Calculations on Sc$_2$ZrZn (P4/mmm, #123) with DFT-PBEsol (remark: doubtful: the average over energy may be far from the value at the Fermi level itself, and can even change the other way) yield a density of states within about 0.2 eV of the Fermi level of 1.019 states/eV per atom.
With hybrid DFT (HSE06), we obtain for BaPdSn$_2$ (Cmcm, #63) a density of states within about 0.2 eV of the Fermi level of 0.416 states/eV per atom.